MACE-MPA-0 (machine-learned potential) run on rhombohedral LuAl₂BO₆ (space group R32) finished: unit-cell volume (hexagonal axes, 30 atoms) = 285.2 Å³
PET-OMat-S (machine-learned potential) run on naquite (iron monosilicide) finished: unit-cell volume (Z = 4) = 87.91 Å³
PET-OMAD-S (machine-learned potential) run on orthorhombic titanium molybdenum vanadium silicide Ti₂MoVSi₄ (space group Pmm2) finished: unit-cell volume (Z = 1) = 112.5 Å³
BEEF-vdW run on FePb2 (space group P42/mnm) (remark: not the ground state; doubtful) finished: unit-cell volume (6 atoms) = 157.8 Å³, volume per atom = 26.30 Å³
vdW-DF-C09 run on orthorhombic InGa₃PSb₃ (space group Pmm2) finished: unit-cell volume = 225.5 Å³, number of formula units Z = 1, volume per atom = 28.19 Å³
DFT-PBEsol run on tetragonal scandium bismuth telluride Sc₅Bi₄Te (space group I4/mmm) finished: unit-cell volume = 517.1 Å³, number of atoms in the cell = 20
DFT-r2SCAN run on monoclinic intermetallic Zr₂Rh₂Ga₃ (space group C2/m) finished: unit-cell volume = 234.6 Å³, number of formula units Z = 2
DFT-HSE06 run on Ba6PtS5 (space group C2/m) finished: unit-cell volume = 790.4 Å³, number of atoms in the cell = 24, volume per atom = 32.93 Å³
DFT-r2SCAN run on orthorhombic holmium scandium sulfide HoScS₃ (space group Pnma) finished: unit-cell volume (20 atoms) = 421.4 Å³, volume per atom = 21.07 Å³
DFT-r2SCAN run on monoclinic intermetallic Cr₃Ga₄ (space group C2/m) finished: unit-cell volume (Z = 6) = 651.0 Å³, volume per atom = 15.50 Å³
r²SCAN+rVV10 run on orthorhombic Tl₃At₂Br (space group Immm) finished: unit-cell volume (12 atoms) = 494.6 Å³
r²SCAN+rVV10 run on PbGe2Si5 (space group Pmm2) finished: unit-cell volume = 182.6 Å³, number of atoms in the cell = 8
r²SCAN+D4 run on trigonal lithium molybdenum bromide Li₃MoBr₆ (space group P31m) finished: unit-cell volume = 535.0 Å³, number of atoms in the cell = 20
HISS run on orthorhombic iridium copper carbide IrCuC₄ (space group Cmmm) finished: unit-cell volume = 127.5 Å³, number of formula units Z = 2
DFT-r2SCAN run on trigonal intermetallic Mg₇In₂ (space group P3̄1m) finished: unit-cell volume = 204.7 Å³, number of atoms in the cell = 9
DFT-PBEsol run on tetragonal mercury zinc telluride Hg₂ZnTe₃ (space group I4̄m2) finished: unit-cell volume (Z = 2) = 387.5 Å³
DFT-r2SCAN run on MgMn2 (space group P63/mmc) finished: unit-cell volume (Z = 4) = 202.7 Å³, volume per atom = 16.89 Å³
SevenNet-l3i5 (machine-learned potential) run on monoclinic Ga₂AlBN₄ (space group Pm) finished: unit-cell volume = 79.37 Å³, number of formula units Z = 1
DFT-PBE run on orthorhombic ordered Hf₀.₂₅Ti₀.₂₅Zr₀.₅Se₂ (space group C222) finished: unit-cell volume = 628.6 Å³, number of atoms in the cell = 24
optB88-vdW run on monoclinic Sn₄Se₅Te₃ (space group Cm) finished: unit-cell volume = 770.2 Å³, number of formula units Z = 2, volume per atom = 32.09 Å³
SevenNet-l3i5+D3(BJ) (machine-learned potential) run on monoclinic SnSSe (space group C2/m) finished: unit-cell volume = 586.0 Å³, number of atoms in the cell = 24, volume per atom = 24.42 Å³
GFN1-xTB (tight binding) run on Ga2AlAs3 (space group Cm) finished: unit-cell volume = 556.5 Å³, number of atoms in the cell = 24
DFT-r2SCAN run on monoclinic yttrium scandium telluride YScTe₄ (space group C2/m) finished: unit-cell volume (Z = 4) = 702.7 Å³
DFT-r2SCAN run on orthorhombic magnesium silicon nitride (MgSiN₂) (space group Pmc2₁) finished: unit-cell volume = 84.56 Å³, number of atoms in the cell = 8
DFT-r2SCAN run on KCuTiTeSeS (space group P21/m) finished: unit-cell volume (12 atoms) = 283.1 Å³, volume per atom = 23.59 Å³
N12 run on cubic silver bismuth selenide Ag₃BiSe₄ (space group P4̄3m) finished: unit-cell volume = 223.2 Å³, number of formula units Z = 1
DFT-r2SCAN run on tetragonal intermetallic Hf₄NiIr (space group I422) finished: unit-cell volume (Z = 2) = 224.2 Å³
DFT-PBEsol run on Na2LiLu3Rh3Sb3 (space group Imm2) finished: unit-cell volume (24 atoms) = 433.2 Å³
PET-MAD-S 1.6+D3(BJ) (machine-learned potential) run on ZnSiN2 (space group R3m) finished: unit-cell volume (hexagonal axes) = 123.8 Å³, number of formula units Z = 3, volume per atom = 10.32 Å³
HISS+SOC run on Ba2Ga3Si (space group P-6m2) finished: unit-cell volume = 166.0 Å³, number of formula units Z = 1, volume per atom = 27.67 Å³
GFN1-xTB (tight binding) run on orthorhombic indium gallium aluminum phosphide InGaAlP₃ (space group Imm2) finished: unit-cell volume (12 atoms) = 277.6 Å³, volume per atom = 23.13 Å³
rev-vdW-DF2 run on trigonal Ge₂Sn₃S₄Se₆ (space group P3m1) (remark: doubtful: it relaxed to a cell whose proportions differ from the given one's by over 8%) finished: unit-cell volume = 358.7 Å³, number of formula units Z = 1